Computed values

Within r²SCAN, CuNi5S8 [F-43m] is found to have a volume of the conventional unit cell (Z = 4) of 854.0 Å³.
La5Au3Al17 [I4mm] was studied in r²SCAN, where its volume of the unit cell (Z = 2) equals 1050 Å³.